formula; method; result
Fm-3m ErSb(100) on Fm-3m RbH(100); r2SCAN+rVV10; "shortest distance across the interface 2.62 Å; interfacial dipole 3.61 eV"
P-6m2 molybdenum monocarbide (10-10) deposited on P-3m1 SrZn2As2(10-11); r2SCAN+rVV10; "shortest distance across the interface 2.03 Å; interfacial dipole 1.85 eV"
Cmcm CaTi2O4(001) on Pnnm InS(010); r2SCAN+rVV10; "shortest distance across the interface 2.69 Å; interfacial dipole -3.00 eV"
F-43m aluminum antimonide (100) deposited on I-42d copper indium telluride (001), fit 3; r2SCAN+rVV10; minimum film–substrate interatomic distance 2.53 Å
P6/mmm hafnium diboride (10-11) deposited on P6_3/mmc tungsten diselenide (0001); r2SCAN+rVV10; "shortest distance across the interface 2.84 Å; interfacial dipole 0.176 eV"
Pm-3m TmMg(100) deposited on Pnma La2TiO5(010); r2SCAN+rVV10; "shortest distance across the interface 2.11 Å; interfacial dipole 1.67 eV"
P-3m1 titanium ditelluride (0001) deposited on P6_3mc gallium nitride (0001)A; r2SCAN+rVV10; "shortest distance across the interface 1.93 Å; interfacial dipole 0.24 eV"
Fm-3m CoSi2(111) on R-3m YOF(0001); r2SCAN+rVV10; "shortest distance across the interface 2.09 Å; interfacial dipole 1.66 eV"
Fm-3m silver(100) deposited on P4/nmm lanthanum oxybromide (001), fit 2; r2SCAN+rVV10; "shortest distance across the interface 2.96 Å; interfacial dipole 0.572 eV"
P42/mnm IrO2(101) on Pmc21 AlInN2(110) [wurtzite (10-10)]; r2SCAN+rVV10; "shortest distance across the interface 1.82 Å; interfacial dipole 0.39 eV"
I4/mcm Hf2Ge(101) deposited on I4/mmm Ba4Sb2O(001); r2SCAN+rVV10; "shortest distance across the interface 3.01 Å; interfacial dipole 1.02 eV"
Pm-3m barium stannate (110) deposited on P4_12_12 silica(100); r2SCAN+rVV10; shortest distance across the interface 1.62 Å
P4/mmm MnGa(001) deposited on P6_3/mmc titanium(10-11); r2SCAN+rVV10; shortest distance across the interface 2.71 Å
P21/m ZrTe3(001) on Cmce KO(110); r2SCAN+rVV10; "shortest distance across the interface 3.43 Å; interfacial dipole 2.38 eV"
P63/mmc Ho(0001) on C2/c Y2SiO5(11-1), fit 2; r2SCAN+rVV10; "shortest distance across the interface 2.19 Å; interfacial dipole 1.59 eV"
C2/m tantalum diarsenide (20-1) deposited on I4/mmm Na4OI2(001); r2SCAN+rVV10; "shortest distance across the interface 3.56 Å; interfacial dipole 0.91 eV"
Immm V3B4(110) on P212121 GeF2(011); r2SCAN+rVV10; "shortest distance across the interface 1.79 Å; interfacial dipole -0.719 eV"
P63/mmc Ti2GaC(0001) on F-43m GaP(110); r2SCAN+rVV10; "shortest distance across the interface 2.43 Å; interfacial dipole 0.21 eV"
I4/m Zr5Te4(110) deposited on P31c silicon nitride (10-10); r2SCAN+rVV10; "shortest distance across the interface 2.14 Å; interfacial dipole 0.25 eV"
Cmcm TiSi2(010) on F-43m VFeSb(100); r2SCAN+rVV10; "shortest distance across the interface 2.24 Å; interfacial dipole 1.61 eV"
Pbcn dimolybdenum carbide (010) deposited on I4/mmm barium peroxide (110); r2SCAN+rVV10; "shortest distance across the interface 1.80 Å; interfacial dipole 2.84 eV"
P4/mmm MnGa(001) deposited on Fd-3m magnesium aluminate (110), fit 2; r2SCAN+rVV10; shortest distance across the interface 2.06 Å
P2_1/m Nb2Se3(10-1) deposited on P-4m2 Ga2AsP(100) [zincblende (110)]; r2SCAN+rVV10; "shortest distance across the interface 2.55 Å; interfacial dipole 0.0523 eV"
I4/m Hf5Te4(110) deposited on P2_1/m hafnium trisulfide (001); r2SCAN+rVV10; "shortest distance across the interface 2.49 Å; interfacial dipole -1.16 eV"